{"compound": "Sc2ZrNi4Si4", "space_group": "Immm, orthorhombic", "method": "DFT (r2SCAN)", "free-carrier plasma frequency [eV]": 2.84, "Fermi-surface rms average of vF [×10⁵ m/s]": 2.94, "ρ0 × λ [×10⁻¹⁶ Ω m²]": 20.1, "minimum unscreened plasma frequency [eV]": 2.30, "ωp,max [eV]": 3.60, "electrical resistivity times electron mean free path (ρ·λ) for transport along the best axis [×10⁻¹⁶ Ω m²]": 14.3}